Computed values

cubic TiW(111) [bcc (111)]/rhombohedral GeSb2Te4(0001) by r2SCAN+rVV10 -> closest atomic contact across the interface 2.75 Å
anti-ThCr2Si2-type Gd2BiO2(001)/cubic CaS(100), lattice match 2 by r2SCAN+rVV10 -> closest atomic contact across the interface 2.78 Å, interface dipole barrier 0.702 eV